Q: What does r²SCAN+rVV10 give for C₁₀H₁₄LiN₅O₃ (space group No. 2)?
A: The 45 component of the elastic stiffness tensor in Voigt notation is 0.5 GPa, the 46 component of the elastic stiffness tensor in Voigt notation is -0.6 GPa and the 56 component of the elastic stiffness tensor in Voigt notation is -0.2 GPa.